DFT results

[r2SCAN+U] Li3Mn3TiO8 in P-1: other spins edge below the valence band top = 0.34 eV, other spins edge above the conduction band bottom = 0.02 eV
[r2SCAN+rVV10] RbAgScCl6 in C2: other spins edge below the valence band top = 0.28 eV, other spins edge above the conduction band bottom = 3.16 eV
[r2SCAN+rVV10] orthorhombic BrCl3Pu in Cmcm, #63: other spins edge below the valence band top = 0.37 eV, other spins edge above the conduction band bottom = 1.31 eV
[r2SCAN+U+rVV10] monoclinic F5Mn in P21, #4: other spins edge below the valence band top = 0.55 eV, other spins edge above the conduction band bottom = 2.19 eV
[r2SCAN+U] KBa4Np3O12 in R-3: other spins edge below the valence band top = 1.45 eV, other spins edge above the conduction band bottom = 0.47 eV
[r2SCAN+U] monoclinic Co3CrO16P4 in Pm, #6: other spins edge below the valence band top = 0.64 eV, other spins edge above the conduction band bottom = 0.06 eV
[r2SCAN+rVV10] monoclinic C10H6Br2Cl2CuF2N2 in P21/c, #14: other spins edge below the valence band top = 0.66 eV, other spins edge above the conduction band bottom = 1.12 eV
[r2SCAN+U] monoclinic LaNiO6Po in C2, #5: other spins edge below the valence band top = 0.61 eV, other spins edge above the conduction band bottom = 0.65 eV
[DFT (r2SCAN)] cubic AlRhTiV in F-43m, #216: other spins edge below the valence band top = 0.44 eV, other spins edge above the conduction band bottom = 0.13 eV
[r2SCAN+U] Ba(VO)2(HSeO3)2(SeO3)2 in P21/c: other spins edge below the valence band top = 1.47 eV, other spins edge above the conduction band bottom = 0.65 eV